Task: estimate the r²SCAN result for La2Ag3Zn4In in P-4m2.
Answer: conventional cell volume (10 atoms) 214.3 Å³

Task: estimate the r2SCAN+rVV10 result for PbAl2I2Br6 in No. 12.
Answer: conventional cell volume 790.5 Å³ and number of atoms in the cell 22

Task: estimate the r²SCAN result for Zn19Hf20N40 in No. 8.
Answer: unit cell volume (Z = 2) 1945 Å³

Q: What does GGA-PBEsol give for Ca2ScN3 in No. 71?
A: The unit cell volume is 160.5 Å³ and the number of atoms in the cell is 12.

Task: estimate the GGA-PBE result for RbAgSe in No. 194.
Answer: conventional cell volume (6 atoms) 185.9 Å³

Task: estimate the HSE result for Cs2YbBrCl3 in Cmcm.
Answer: conventional cell volume 1029 Å³, number of atoms in the cell 28 and volume per atom 36.74 Å³

Task: estimate the r²SCAN result for B1 zinc oxide.
Answer: unit cell volume (Z = 4) 78.32 Å³

Q: What does r2SCAN+rVV10 give for CsNiRu2As3 in No. 71?
A: The volume of the conventional unit cell (Z = 4) is 682.1 Å³.